{"compound": "ScNiCoIn", "space_group": "F-43m", "system": "on the lattice of ScIrCoIn", "method": "GGA-PBEsol", "wavenumber of the lowest-lying optical phonon at the Brillouin zone centre (negative if imaginary) [cm^-1]": 139.7}